DFT results

Within r²SCAN+rVV10, C9H16ClCuNO8 (P-1) is found to have an effective DOS Nv (T = 300 K) of 4.4e+20 cm^-3, a spacing between the uppermost valence band and the next one of like spin of 0.31 eV and a separation of the valence-band edges of the two spin channels of 0.17 eV.

BaPuTiO6 (P-31c) was studied in r2SCAN, where its effective DOS Nv (T = 300 K) equals 9.5e+19 cm^-3, its spacing between the uppermost valence band and the next one of like spin equals 0.00 eV and its separation of the valence-band edges of the two spin channels equals 1.18 eV.

Na2UNp2Se6 (C2/m) was studied in r²SCAN+rVV10, where its effective DOS Nv (T = 300 K) equals 2.9e+19 cm^-3, its spacing between the uppermost valence band and the next one of like spin equals 0.42 eV and its separation of the valence-band edges of the two spin channels equals 1.73 eV.

Within r2SCAN, trigonal RbK2GdTa2O8 (#164) is found to have an effective DOS Nv (T = 300 K) of 1.2e+21 cm^-3, a spacing between the uppermost valence band and the next one of like spin of 0.00 eV and a separation of the valence-band edges of the two spin channels of 0.00 eV.